[r2SCAN+rVV10 shifted to the HSE06 gap] As2 Pb1 Se4 (R-3m): calculated optical absorption onset relative to E_g = 0.34 eV, direct absorption onset at α = 10 μm⁻¹ = 1.53 eV, α_direct at λ = 589 nm = 53 per μm, ideal solar conversion efficiency of a 0.5 micron thick PV cell without phonon-assisted absorption = 22.3 %
[r2SCAN+rVV10 shifted to the HSE06 gap] As1 Mg1 P1 Sn1 (Cc): calculated optical absorption onset relative to E_g = 0.13 eV, direct absorption onset at α = 10 μm⁻¹ = 2.52 eV, α_direct at λ = 589 nm = 3.8 per μm, ideal solar conversion efficiency of a 0.5 micron thick PV cell without phonon-assisted absorption = 25.3 %